NbMoN in P4/nmm | Meep, on r2SCAN | wire-grid extinction ratio at 365 nm: 46.6 dB | wire-grid transmittance at 365 nm: 61 %
NiCo3O6 in P2/m | Meep, on r2SCAN | wire-grid extinction ratio at 365 nm: 19.7 dB | wire-grid transmittance at 365 nm: 65 %
Bi<sub>3</sub>TiO<sub>7</sub> (bismuth titanium oxide) in C222<sub>1</sub>, No. 20 | Meep, on r2SCAN | wire-grid extinction ratio at 365 nm: 8.3 dB | wire-grid transmittance at 365 nm: 82 %
Zr<sub>2</sub>Se<sub>2</sub>S in C2/m, No. 12 | Meep, on r2SCAN+rVV10 | wire-grid extinction ratio at 365 nm: 10.8 dB | wire-grid transmittance at 365 nm: 74 %